Computed values

| formula | symmetry | method | shear modulus G [GPa] | Young's modulus E [GPa] | ν | calculated density [g/cm^3] | inverse volume compressibility [GPa] | elastic anisotropy (universal index) |
|---|---|---|---|---|---|---|---|---|
| Ta₃Mn₈Al | P3m1, #156 | r2SCAN | 104 | 244 | 0.18 | 10.2 | 125 | 0.04 |
| Ba₆TeSe₂S₃ | C2/m, #12 | r2SCAN+rVV10 | 23.8 | 59.9 | 0.26 | 4.71 | 41.5 | 1.1 |
| La₂NiPdCu | P2₁/m, #11 | r2SCAN | 15.2 | 41.7 | 0.37 | 7.70 | 52.7 | 2.0 |
| Sc6NbTe2 | P-62m | r2SCAN | 36.4 | 91.9 | 0.26 | 4.88 | 63.1 | 0.50 |